DFT results

formula & space group & case & method & remark & average DOS within approximately ±0.2 eV of the Fermi level [states/eV per atom] \\
\hline
Pd7Cu5 & C2/m & (100)-oriented surface, t_film = 7.2 Å & r²SCAN & doubtful: the cells may differ in a second way, such as a distortion that only some of them made, so their differences needn't come from the stated change & 1.341 \\